First-principles data

ReAg₆F₁₂ (space group R-3, rhombohedral); DFT-r2SCAN; plasma frequency 0.57 eV; rms Fermi velocity 0.72 ×10⁵ m/s; resistivity times mean free path 113 ×10⁻¹⁶ Ω m²; lowest plasma frequency 0.55 eV; highest plasma frequency 0.61 eV; resistivity times mean free path along best axis 92.9 ×10⁻¹⁶ Ω m²
Ca8Zn6AlCd (space group Cmmm); DFT-r2SCAN (remark: doubtful: the k-mesh, or the interpolation on it, may be too coarse); lattice constant a 7.402 Å; lattice constant b 14.79 Å; lattice constant c 7.328 Å